DFT results

Compound	Space group	Theory	Result
Mg<sub>12</sub>In<sub>3</sub>Al	P4/mmm, no. 123	r2SCAN	unscreened Drude ħω_p 7.56 eV; minimum unscreened ħω_p over polarizations 7.39 eV; lowest plasmon energy ħω_pl 11.56 eV; plasmonic figure of merit −ε′/ε″ at 633 nm 1.7; solar absorptance at zero transmittance 16 %; visible light transmission (VLT) through a 10 nm film 18 %
Ti4Ta2Nb2W	P-1	r2SCAN	unscreened Drude ħω_p 4.06 eV; minimum unscreened ħω_p over polarizations 3.81 eV; lowest plasmon energy ħω_pl 9.94 eV; plasmonic figure of merit −ε′/ε″ at 633 nm 0.30; solar absorptance at zero transmittance 35 %; visible light transmission (VLT) through a 10 nm film 29 %
La3PdAu2Hg2In	Amm2	r2SCAN	unscreened Drude ħω_p 3.63 eV; minimum unscreened ħω_p over polarizations 3.17 eV; lowest plasmon energy ħω_pl 10.71 eV; plasmonic figure of merit −ε′/ε″ at 633 nm 0.52; solar absorptance at zero transmittance 40 %; visible light transmission (VLT) through a 10 nm film 32 %
CaLaMgAg	F-43m, no. 216	r2SCAN	unscreened Drude ħω_p 3.22 eV; lowest plasmon energy ħω_pl 10.11 eV; plasmonic figure of merit −ε′/ε″ at 633 nm 0.29; solar absorptance at zero transmittance 42 %; visible light transmission (VLT) through a 10 nm film 38 %; mean imaginary dielectric constant ε₂ due to interband transitions at wavelengths of 800 to 2500 nm 26
Sr<sub>2</sub>AlGe<sub>3</sub>	Fmmm, no. 69	r2SCAN	unscreened Drude ħω_p 4.19 eV; minimum unscreened ħω_p over polarizations 2.28 eV; lowest plasmon energy ħω_pl 12.78 eV; solar absorptance at zero transmittance 48 %; visible light transmission (VLT) through a 10 nm film 36 %; hyperbolic bandwidth 0.00 eV
Hf3Al7	C2/m	r2SCAN	unscreened Drude ħω_p 4.25 eV; minimum unscreened ħω_p over polarizations 4.15 eV; lowest plasmon energy ħω_pl 16.67 eV; solar absorptance at zero transmittance 41 %; visible light transmission (VLT) through a 10 nm film 18 %; hyperbolic bandwidth 0.00 eV
Sc<sub>2</sub>MgCu<sub>2</sub>Au<sub>2</sub>Al	P-4m2, no. 115	r2SCAN	unscreened Drude ħω_p 4.98 eV; lowest plasmon energy ħω_pl 12.94 eV; plasmonic figure of merit −ε′/ε″ at 633 nm 0.75; solar absorptance at zero transmittance 38 %; visible light transmission (VLT) through a 10 nm film 44 %; hyperbolic bandwidth 0.00 eV
Ba<sub>2</sub>ScCmO<sub>6</sub>	Fm-3m, no. 225	r2SCAN	unscreened Drude ħω_p 2.18 eV; solar absorptance at zero transmittance 78 %; visible light transmission (VLT) through a 10 nm film 89 %
Mg<sub>5</sub>HfPt<sub>6</sub>	Cmmm, no. 65	r2SCAN	unscreened Drude ħω_p 5.44 eV; minimum unscreened ħω_p over polarizations 3.77 eV; lowest plasmon energy ħω_pl 16.00 eV; plasmonic figure of merit −ε′/ε″ at 633 nm 0.57; solar absorptance at zero transmittance 33 %; visible light transmission (VLT) through a 10 nm film 27 %
SrNiZn<sub>11</sub>	C2/m, no. 12	r2SCAN	unscreened Drude ħω_p 5.32 eV; minimum unscreened ħω_p over polarizations 4.72 eV; lowest plasmon energy ħω_pl 11.93 eV; plasmonic figure of merit −ε′/ε″ at 633 nm 0.34; solar absorptance at zero transmittance 27 %; visible light transmission (VLT) through a 10 nm film 16 %
YAl	Cmcm, no. 63	r2SCAN	unscreened Drude ħω_p 2.62 eV; minimum unscreened ħω_p over polarizations 1.90 eV; lowest plasmon energy ħω_pl 13.49 eV; plasmonic figure of merit −ε′/ε″ at 633 nm 0.18; solar absorptance at zero transmittance 42 %; visible light transmission (VLT) through a 10 nm film 27 %
HfPd<sub>5</sub>Cu<sub>2</sub>	I4/mmm, no. 139	r2SCAN	unscreened Drude ħω_p 2.89 eV; minimum unscreened ħω_p over polarizations 2.65 eV; lowest plasmon energy ħω_pl 8.82 eV; solar absorptance at zero transmittance 38 %; visible light transmission (VLT) through a 10 nm film 14 %; hyperbolic bandwidth 0.00 eV